DFT results

Compound, Symmetry, Theory, Result
Cs₂LiAgF₆, P3̄m1, DFT-r2SCAN, Cs-site V_zz 4.67 ×10²¹ V/m²; EFG asymmetry parameter η at the Cs site 0.00; abs(C_Q) for Cs 0.387 MHz; highest Cs NQR frequency 0.083 MHz; Li-site V_zz 0.122 ×10²¹ V/m²; EFG asymmetry parameter η at the Li site 0.00
Sc₃Zn₂Ga₄, C2/m, DFT-r2SCAN, Zn-site V_zz 4.88 ×10²¹ V/m²; EFG asymmetry parameter η at the Zn site 0.04; abs(C_Q) for Zn 14.4 MHz; highest Zn NQR frequency 4.32 MHz